| Compound | Space group | Method | Intraband plasma frequency [eV] | Fermi velocity vF (rms) [×10⁵ m/s] | Bulk resistivity × electron mean free path [×10⁻¹⁶ Ω m²] | Minimum plasma frequency [eV] | Maximum plasma frequency [eV] | ρλ product along the best axis [×10⁻¹⁶ Ω m²] |
|---|---|---|---|---|---|---|---|---|
| Nb-Pd-In compound Nb2PdIn | Pmma | r2SCAN meta-GGA | 4.76 | 5.58 | 13.3 | 3.41 | 5.43 | 9.64 |
| CaPt4P2 (calcium platinum phosphide) | P42/mnm | r2SCAN meta-GGA | 3.60 | 4.77 | 19.9 | 3.53 | 3.72 | 17.5 |
| Hf-Pd-Au compound Hf2Pd3Au3 | R32 | r2SCAN meta-GGA | 4.06 | 5.04 | 16.6 | 4.04 | 4.12 | 16.2 |
| La4AuSn8 | Pmm2 | r2SCAN meta-GGA | 3.25 | 5.74 | 30.0 | 1.16 | 4.18 | 18.5 |
| La-Y-Ag compound LaYAg | Cmcm | r2SCAN meta-GGA | 3.23 | 3.62 | 18.0 | 2.35 | 4.02 | 11.4 |
| Ni14GaAs (nickel gallium arsenide) | P4/mmm | r2SCAN meta-GGA | 3.66 | 2.17 | 10.9 | 3.36 | 3.80 | 10.5 |
| Ba8RhPt2Au | P2/m | r2SCAN meta-GGA | 1.52 | 3.35 | 76.8 | 1.29 | 1.67 | 63.1 |
| La3Ge4 (lanthanum germanide) | Immm | r2SCAN meta-GGA | 2.86 | 4.11 | 27.2 | 2.21 | 3.75 | 15.5 |